DFT results

* Ca₄BiAsO (Cmcm, No. 63): SevenNet-l3i5+D3(BJ) (machine-learned potential) conventional cell volume 680.8 Å³, number of formula units Z 4
* HoBi(AsO₄)₂ (I-4m2, No. 119): hybrid DFT (HSE06) conventional cell volume (Z = 2) 325.7 Å³, volume per atom 13.57 Å³